DFT results

Al₆Pt₅Ru (C2/m, No. 12) | r2SCAN meta-GGA | volume of the unit cell: 341.0 Å³ | number of atoms in the cell: 24
Al₄CuIr₃ (P4/mmm, No. 123) | DFT (PBEsol) | unit-cell volume: 105.9 Å³ | number of atoms in the cell: 8 | volume per atom: 13.23 Å³
AuRbP (P4₁2₁2, No. 92) | r2SCAN+rVV10 | unit cell volume (Z = 8): 667.9 Å³ | volume per atom: 27.83 Å³
NbYO₄ (I-4m2, No. 119) | PET-MAD-S 1.6+D3(BJ) (machine-learned potential) | cell volume (12 atoms): 175.3 Å³